We ran DFT-r2SCAN on orthorhombic TaNiGa (Cmcm, orthorhombic) and found that its conventional cell volume is 331.0 Å³ and its number of atoms in the cell is 24.

When orthorhombic BaY2O4 (Pnma, orthorhombic) is calculated with DFT-r2SCAN, the cell volume V (Z = 4) is 436.2 Å³ and the volume per atom is 15.58 Å³.

We ran DFT-PBEsol on orthorhombic Cu2NiAl2B2 (Cmmm, orthorhombic) and found that its volume of the conventional unit cell (14 atoms) is 149.3 Å³ and its volume per atom is 10.67 Å³.

We ran DFT-PBEsol on monoclinic TaV3H4 (C2/m, monoclinic) and found that its unit-cell volume (16 atoms) is 133.0 Å³.

When rhombohedral LuRhF6 (R-3, rhombohedral) is calculated with SevenNet-0 (machine-learned potential), the cell volume V (hexagonal axes) is 364.3 Å³ and the number of formula units Z is 3.

We ran r²SCAN+SOC on Ti3Ga (Pm-3m) and found that its unit cell volume is 64.32 Å³ and its number of formula units Z is 1.

We ran r²SCAN+D4 on triclinic P14S6 (P1, triclinic) and found that its volume of the conventional unit cell (Z = 1) is 477.2 Å³.

We ran PET-MAD-S 1.6 (machine-learned potential) on monoclinic Y5ScN6 (C2/m, monoclinic) and found that its unit cell volume (24 atoms) is 341.2 Å³ and its volume per atom is 14.22 Å³.

When tetragonal Ti4CrNi3 (P4/mmm, tetragonal) is calculated with DFT-PBEsol, the unit cell volume is 105.3 Å³, the number of formula units Z is 1 and the volume per atom is 13.16 Å³.

When ScInAl2N4 (R-3m) is calculated with PET-MAD-S 1.6+D3(BJ) (machine-learned potential), the unit-cell volume (hexagonal axes, 24 atoms) is 239.0 Å³ and the volume per atom is 9.957 Å³.

When cubic CoPd7 (Fm-3m, cubic) is calculated with EAM (force field), the unit cell volume (32 atoms) is 459.0 Å³.

When hexagonal ZrGe (P6_3/mmc, hexagonal) is calculated with optB88-vdW, the volume of the conventional unit cell is 86.05 Å³, the number of formula units Z is 2 and the volume per atom is 21.51 Å³.

When rhombohedral CaAg4P2 (R-3m, rhombohedral) is calculated with PET-MAD-S 1.6 (machine-learned potential), the unit-cell volume (hexagonal axes, Z = 3) is 397.7 Å³.

We ran DFT-PBEsol on tetragonal NaInTe2 (P-4m2, tetragonal) and found that its cell volume V (4 atoms) is 150.5 Å³ and its volume per atom is 37.63 Å³.

We ran PET-OMAD-S (machine-learned potential) on Hg2SeTe (Pmm2) and found that its unit-cell volume (12 atoms) is 380.2 Å³.

We ran DFT-r2SCAN on trigonal InTlF6 (P3, trigonal) (remark: doubtful: it relaxed to a cell whose proportions differ from the given one's by over 8%) and found that its unit cell volume is 360.2 Å³ and its number of atoms in the cell is 24.

We ran DFT-r2SCAN on cubic LiPdIn2 (Fm-3m, cubic) and found that its unit cell volume (Z = 4) is 281.3 Å³.

We ran SevenNet-0 (machine-learned potential) on tetragonal RuNiCuAl (P4mm, tetragonal) (remark: doubtful: it relaxed to a cell whose proportions differ from the given one's by over 8%) and found that its conventional cell volume (4 atoms) is 50.20 Å³.

We ran DFT-r2SCAN on SrMn2Ge (Pmmn) and found that its conventional cell volume is 188.6 Å³, its number of formula units Z is 2 and its volume per atom is 23.58 Å³.

When rhombohedral Pb2ScBiO6 (R-3, rhombohedral) is calculated with DFT-r2SCAN, the volume of the unit cell (hexagonal axes) is 425.8 Å³, the number of formula units Z is 3 and the volume per atom is 14.19 Å³.

When monoclinic Ge4ScBi3Te10 (Pm, monoclinic) is calculated with DFT-r2SCAN, the cell volume (Z = 1) is 587.9 Å³.

When monoclinic NaLiGa8 (C2/m, monoclinic) is calculated with DFT-r2SCAN, the volume of the unit cell is 381.7 Å³ and the number of formula units Z is 2.

We ran DFT-PBE on W4MoN5 (Cm) and found that its volume of the conventional unit cell is 207.1 Å³, its number of atoms in the cell is 20 and its volume per atom is 10.35 Å³.

We ran DFT-HSE06 on orthorhombic MgCd3In2Bi2 (Fmmm, orthorhombic) and found that its volume of the conventional unit cell is 834.8 Å³ and its number of atoms in the cell is 32.

We ran vdW-DF3-opt2 on tetragonal BaWO4 and found that its unit cell volume (24 atoms) is 400.1 Å³.

When cubic LiBeSb (F-43m, cubic) is calculated with DFT-r2SCAN, the unit-cell volume is 219.1 Å³ and the number of formula units Z is 4.

We ran DFT-r2SCAN on tetragonal TiVC2 (P4/mmm, tetragonal) and found that its unit cell volume (Z = 1) is 38.05 Å³.

When rhombohedral InGaZnO4 (R3m, rhombohedral) is calculated with PET-OMat-S (machine-learned potential), the unit-cell volume (hexagonal axes, Z = 3) is 255.7 Å³.

When ZrIr4Ag (F-43m) is calculated with SevenNet-l3i5 (machine-learned potential), the conventional cell volume is 413.6 Å³, the number of atoms in the cell is 24 and the volume per atom is 17.23 Å³.

We ran DFT-PBE on lonsdaleite Ge and found that its unit cell volume is 96.18 Å³ and its number of atoms in the cell is 4.

When tetragonal CuZn2AlS4 (I-4, tetragonal) is calculated with DFT-r2SCAN, the volume of the conventional unit cell is 303.2 Å³ and the number of atoms in the cell is 16.

We ran RPBE on orthorhombic LiClO4 (Pnma, orthorhombic) and found that its cell volume V is 339.1 Å³ and its number of atoms in the cell is 24.